Simulation summary

| Compound | Symmetry | System | Theory | Remark | top zone-centre optical mode [cm-1] |
|---|---|---|---|---|---|
| CaGa3 | Pm-3m | - | HSEsol | without LO-TO splitting | 241 |
| ordered Ba0.25Sr0.75CdIn | Pm | - | GGA-PBEsol | without LO-TO splitting | 144 |
| GaIn3As3Sb | P3m1 | - | r²SCAN | without LO-TO splitting | 241 |
| CaPdNiP2 | I-4m2 | +2.4% axial strain in the [001] direction | GGA-PBEsol | without LO-TO splitting | 387 |
| ordered Mg0.25Zn0.75O | Cm | - | B3LYP | without LO-TO splitting | 545 |
| VNi6Bi | P4/mmm | under biaxial strain of -2% in the (001) plane | HSE | without LO-TO splitting | 293 |
| Ti6InSn | P-6m2 | - | r²SCAN | without LO-TO splitting | 273 |
| SrAu5 | F-43m | - | GGA-PBEsol | without LO-TO splitting | 210 |
| Sc2HfIr2 | P-3m1 | - | PET-MAD-S 1.6 (machine-learned potential) | without LO-TO splitting | 248 |
| pyrite-type zinc diselenide | - | - | GGA-PBEsol | without LO-TO splitting | 263 |
| Na2TeO4 | Pbcn | - | r²SCAN | without LO-TO splitting | 789 |
| Ta4VW5 | P4/mmm | - | PET-OMat-S (machine-learned potential) | without LO-TO splitting | 290 |
| ordered Ga0.5Al0.5N | Pmc21 | - | r²SCAN | without LO-TO splitting | 732 |
| L21 MnCo2Ge | - | +1.6% axial strain in the [111] direction | HSE | without LO-TO splitting | 279 |
| TiTa2C2 | C2/c | - | PET-OMAD-S (machine-learned potential) | without LO-TO splitting | 734 |
| alpha-potassium gadolinium tungstate | - | - | r²SCAN | without LO-TO splitting | 939 |